{"formula": "CAs2O5", "sg": "P1, no. 1", "xc": "r²SCAN+rVV10", "bulk elastic modulus [GPa]": 30}
{"formula": "BaIn2O4", "sg": "I4/mmm, no. 139", "xc": "r²SCAN+D3(BJ)", "bulk elastic modulus [GPa]": 118}
{"formula": "La2CrSbO7", "sg": "Imma, no. 74", "xc": "r²SCAN+U", "bulk elastic modulus [GPa]": 175}
{"formula": "Y2PdSn", "sg": "P21/m, no. 11", "xc": "r2SCAN meta-GGA", "bulk elastic modulus [GPa]": 77}
{"formula": "Ti3PdPt2In2Al", "sg": "Amm2", "xc": "r2SCAN meta-GGA", "bulk elastic modulus [GPa]": 150}
{"formula": "TiRhIr", "sg": "P63/mmc, no. 194", "xc": "r2SCAN meta-GGA", "bulk elastic modulus [GPa]": 261}
{"formula": "Ba2Pt2Pd2As3", "sg": "I-4m2, no. 119", "case": "keeping the Ba2Pt2Pd2P3 lattice", "xc": "GGA-PBEsol", "bulk elastic modulus [GPa]": 151}
{"formula": "WRuNi2", "sg": "I-4m2, no. 119", "xc": "HSE06 hybrid DFT", "bulk elastic modulus [GPa]": 297}
{"formula": "Rh2O3(II)-type In2O3", "xc": "r2SCAN meta-GGA", "bulk elastic modulus [GPa]": 183, "lab value": "In2O3 (cubic, Ia-3): bulk modulus = 178.9 GPa"}
{"formula": "Ta2CAs", "sg": "P63/mmc, no. 194", "xc": "r2SCAN meta-GGA", "bulk elastic modulus [GPa]": 232}
{"formula": "NaCo3(HAsO4)2(AsO4)", "sg": "C2/c, no. 15", "xc": "r²SCAN+U", "bulk elastic modulus [GPa]": 106}
{"formula": "Fe6CoRh5", "sg": "Immm, no. 71", "xc": "r2SCAN meta-GGA", "bulk elastic modulus [GPa]": 210}